Calculated properties

- Pt2YGe2 (P4/nmm), at 6 GPa: PBEsol volume per atom 17.3 Å3/atom
- Hf2TiNi2Pd2As4 (Pm): r²SCAN volume per atom 16.4 Å3/atom
- Ni9HfSc2 (P63/mmc): r²SCAN volume per atom 12.8 Å3/atom
- Hg3Cd5Se6Te2 (R3m), uniaxial strain ε = -0.75% along [1-100]: HISS volume per atom 30.0 Å3/atom
- W-phase Zn2MgY: r²SCAN volume per atom 19.6 Å3/atom
- InMg3Ba2 (R-3m): AM05 volume per atom 31.6 Å3/atom
- CoSrO2 (Pmn21): r²SCAN volume per atom 14.0 Å3/atom
- Al2In2PAs3 (R3m): HISS volume per atom 24.5 Å3/atom